At the MACE-MPA-0 (machine-learned potential) level, tetragonal SrGaP [P4/nmm] shows a unit cell volume of 163.6 Å³, a number of atoms in the cell of 6 and a volume per atom of 27.26 Å³.

At the DFT-PBEsol level, CuTaNbSb3 [I212121] shows a unit cell volume of 461.6 Å³, a number of atoms in the cell of 24 and a volume per atom of 19.23 Å³.

According to DFT-r2SCAN, monoclinic Ca₂PdGa₃ [Cm] has a unit cell volume (Z = 2) of 247.8 Å³ and a volume per atom of 20.65 Å³.

At the DFT-HSE06 level, trigonal Au₃Ag₄Ni₂In₃ [P3m1] shows a unit cell volume of 213.5 Å³, a number of atoms in the cell of 12 and a volume per atom of 17.79 Å³.

At the DFT-PBEsol level, AgSc2BiSe2 [I-4m2] shows a unit cell volume (12 atoms) of 353.4 Å³ and a volume per atom of 29.45 Å³.

At the MACE-MPA-0 (machine-learned potential) level, hexagonal W₄VN₅ [P6̄m2] shows a unit cell volume of 96.25 Å³ and a number of atoms in the cell of 10.

At the PET-OMat-S (machine-learned potential) level, orthorhombic AgCuAl₄ [Cmmm] shows a unit cell volume of 215.3 Å³ and a number of atoms in the cell of 12.

According to DFT-r2SCAN, tetragonal La₅Ga₂Sn [I4/mcm] has a unit cell volume (32 atoms) of 996.6 Å³ and a volume per atom of 31.14 Å³.

According to SevenNet-0 (machine-learned potential), cubic TiNiAgAl [F4̄3m] has a unit cell volume of 243.2 Å³ and a number of atoms in the cell of 16.

At the RPBE level, orthorhombic CsHoZnTe₃ [Cmcm] shows a unit cell volume (Z = 4) of 961.7 Å³ and a volume per atom of 40.07 Å³.

At the GFN1-xTB (tight binding) level, monoclinic ordered Sn₀.₄Si₀.₆ [C2/m] shows a unit cell volume (20 atoms) of 505.9 Å³ and a volume per atom of 25.30 Å³.

According to revPBE, wurtzite AlAs [P63mc] has a unit cell volume (4 atoms) of 95.55 Å³.